First-principles data

Calculations on Tl2MnUSe4 in P2/m, #10 with r²SCAN+rVV10 yield a formation energy of -1.0 eV/atom.